DFT results

compound & space group & case & method & result \\
\hline
K2Ca6Si4O15 & P2/c & Si vacancy, site 4g at 0.22 0.21 0.24, in the growth that favours it most & r2SCAN with HSE06 band edges & defect formation energy of the +1 charge state for E$_{F}$ at the valence band edge 1.91 eV; defect formation energy of the 0 charge state for E$_{F}$ at the valence band edge 3.69 eV; defect formation energy of the -1 charge state for E$_{F}$ at the valence band edge 6.55 eV; defect formation energy of the -2 charge state for E$_{F}$ at the valence band edge 9.42 eV; defect formation energy of the -3 charge state for E$_{F}$ at the valence band edge 12.57 eV; defect formation energy of the -4 charge state for E$_{F}$ at the valence band edge 16.30 eV \\
Mg3WN4 & Pmn21 & W on Mg's site, site 4b at 0.25 0.33 0.5, in the growth that favours it most & r2SCAN with HSE06 band edges & defect formation energy of the 0 charge state for E$_{F}$ at the valence band edge 4.91 eV; defect formation energy of the -1 charge state for E$_{F}$ at the valence band edge 9.03 eV \\